Compound & Symmetry & Functional & σ_abs at the first O K-edge XAS peak (BSE) [Mb] \\
\hline
Cl1 F7 O2 & C2 & the Bethe-Salpeter equation for an X-ray absorption spectrum (on r2SCAN's bands) & 7.089 \\